Calculated properties

Q: What does PBEsol give for Ta2AuZn (P4/mmm) (remark: without LO-TO splitting)?
A: The highest Γ-point phonon frequency is 235 cm⁻¹.

Task: estimate the rVV10 result for C₁₄H₁₀N₂ (P2₁/c) (remark: without LO-TO splitting).
Answer: highest Γ-point phonon frequency 3455 cm⁻¹

Task: estimate the r2SCAN result for MnSe₃Zn₂ (Cc) (remark: without LO-TO splitting).
Answer: highest Γ-point phonon frequency 227 cm⁻¹

Task: estimate the PET-MAD-S 1.6 (machine-learned potential) result for CNSi₂Zr₄ (P3̄m1) (remark: without LO-TO splitting).
Answer: highest Γ-point phonon frequency 561 cm⁻¹